At the SG4 level, C8H10 (Pbca, no. 61) (-4.5% equibiaxial strain in (100), other strain components zero) shows a calculated lowest direct band-gap energy E_dir of 5.631 eV.
At the DFT (r2SCAN) level, BaCeO3 (Imma, no. 74) shows a hull distance of 0.0 meV/atom, a cohesive energy of the solid of 6.33 eV/atom and a density of 6.30 g cm⁻³. Experiment gives BaCeO3 (tetragonal perovskite) a density of 6.363 g/cm³ (theoretical density).
According to DFT (r2SCAN), Sc2Mn2C3 (C2/m, no. 12) has a magnetic moment of 0.00 μB per atom.
According to hybrid DFT (HSE06), CaLa2Pd3 (P4/mmm, no. 123) has a DOS within ~0.4 eV of EF of 0.494 states/eV per atom.
According to optB86b-vdW, MgAg3B (P63/mmc) has an E_form of 0.24 eV/atom.
According to hybrid DFT (HSE06), F at the S position (F(S)) in monoclinic AgSbS2 (C2/c, no. 15) (Wyckoff site 8f, x = 0.14, y = 0.15, z = 0.7) has a (0/1+) level relative to the valence band maximum of 1.40 eV, a (0/1+) level's depth below the conduction band minimum of 0.72 eV, a (1-/0) level relative to the valence band maximum of 1.46 eV and a (1-/0) level's depth below the conduction band minimum of 0.66 eV.
According to r²SCAN+rVV10 with HSE06 band edges, an Ag interstitial defect (Ag(i)) in rhombohedral GeTe (at the defect's most favorable μ limit) has a ΔHf (EF = E_VBM + Eg/2) of 1.59 eV.
According to r²SCAN+rVV10, HfTi3C4 (Pm-3m, no. 221) has a magnetic moment of 0.00 μB per atom.
At the r²SCAN with spin–orbit coupling level, valence-band holes in BiSbTe3 (R3m, no. 160) (remark: The undoped crystal's own electrons and holes change the coefficient by 10 μV/K or more up to 10¹⁹ per cm³ at 300 K, up to 10²⁰ at 600 K and up to 10²⁰ at 900 K, and the second set's often at heavier doping and lower temperature too. Those values hang on the gap, and on giving electrons and holes the same relaxation time. r2SCAN usually makes a gap too narrow. HSE06 gives these bands a gap of 0.06 eV) shows a thermopower at 900 K for a doping level of 1e+18 cm⁻³ of 21 uV/K, a thermopower at 900 K for a doping level of 1e+19 cm⁻³ of 38 uV/K, a thermopower at 900 K for a doping level of 1e+20 cm⁻³ of 146 uV/K and a thermopower at 900 K for a doping level of 1e+21 cm⁻³ of 109 uV/K.
At the r²SCAN+U level, Cu3Cr2O8 (P-1, no. 2) shows a magnetisation μ0M of 0.076 T.
At the hybrid DFT (HSE06) level, alpha-Al2O3 (R-3c) (temperature: 300, grain: 20) shows a lattice thermal cond. κ_latt ∥ c (T = 300 K, HSE06, Boltzmann eq.) of 38.60 W/(m·K). In the lab, it shows a thermal conductivity of 0.42 W/(cm K), or 42 W/(m K) (sapphire, single crystal, along c).
At the DFT (r2SCAN) level, BaAgO2 (P4/mmm, no. 123) shows an absorptive part of the interband relative permittivity at 0.5 eV of 0.00, an absorptive part of the interband relative permittivity at 0.75 eV of 0.03, an absorptive part of the interband relative permittivity at 1 eV of 0.19, an absorptive part of the interband relative permittivity at 1.25 eV of 0.58, an absorptive part of the interband relative permittivity at 1.5 eV of 0.74 and an absorptive part of the interband relative permittivity at 2 eV of 0.80.
At the DFT (r2SCAN) level, Ac2O2Te (I4/mmm, no. 139) shows an EFG Vzz (Te) of 0.58 ×10²¹ V/m² and an electric field gradient asymmetry η at the tellurium nucleus of 0.00.
At the r²SCAN+rVV10 level, GaC5NH5I3 (P-1) shows a me* at 6° from c of 3.8 m_0, an electron m* at 16° relative to the a axis of 22 m_0 and a conduction-band effective mass 12° off the ac-plane normal of 42 m_0.
At the DFT (r2SCAN) level, SrMg2Ag2Ga2 (R-3m) shows an elastic stiffness constant C11 of 105 GPa, an elastic stiffness constant C12 of 42.3 GPa, an elastic stiffness constant C13 of 22.3 GPa, an elastic stiffness constant C33 of 53.8 GPa, an elastic stiffness constant C44 of 19.2 GPa and an elastic stiffness constant C14 of 11.0 GPa.
According to r²SCAN with HSE06 band edges, Mn on Zn's site in Cd3ZnO4 (Pmn21) (remark: further charges may be stable; Its formation energy is below zero at every Fermi level, so either the crystal takes up this defect in bulk, or a competing phase that would limit it isn't listed) has a zero-phonon energy for electron capture at a centre of charge +3 of 0.77 eV, an E_rel (e⁻ capture at q = +3) of 0.49 eV, a mean phonon energy of the q → q − 1 electron-capture transition with q = +3 of 42 meV, a Huang–Rhys factor S (lower bound, electron capture, q = +3) of 11.8 and a classical ΔEb for nonradiative electron capture at charge +3 of 0.04 eV.
At the DFT (r2SCAN) level, HP-clinoenstatite MgSiO3 (T = 600 K) shows a κL along a of 5.1 W/(m·K), a phonon thermal conductivity along b of 4.7 W/(m·K) and a lattice thermal conductivity along the c axis of 8.4 W/(m·K).
According to DFT (r2SCAN), a molybdenum contact to cadmium telluride (001) has an interface energy of 1.59 J/m^2.
According to hybrid DFT (HSE06), TlAuUSe3 (Cmcm) has a calculated lowest direct bandgap of 1.93 eV.
At the DFT (r2SCAN) level, ErZn3 (Pnma, no. 62) shows a R(450 nm) of 55 %, a R(550 nm) of 55 %, a R(633 nm) of 57 % and a R(650 nm) of 58 %.
According to DFT (r2SCAN), Gd2W2O9 (P-1) has an elastic stiffness constant C24 of -2.6 GPa, an elastic stiffness constant C25 of -7.3 GPa, an elastic stiffness constant C26 of 5.5 GPa, an elastic stiffness constant C34 of 13.3 GPa, an elastic stiffness constant C35 of -27.4 GPa and an elastic stiffness constant C36 of -5.7 GPa.
According to DFT (r2SCAN), LaZn2InAl (I-4m2, no. 119) has a CIELAB lightness L* of 80, a CIELAB red-green coordinate a* of 1, a CIE b* of -1 and a metric chroma C*ab of 2.
According to r²SCAN+rVV10, PbHfS3 (Pnma, no. 62) (T = 300 K) has a median phonon MFP for thermal transport of 14 nm, a median group velocity of heat-carrying phonons of 1.5 km s⁻¹ and a median τ of heat-carrying phonons of 12 ps.
At the DFT (r2SCAN) level, Ba2PdNbO6 (Fm-3m) shows an E_form of -2.51 eV/atom.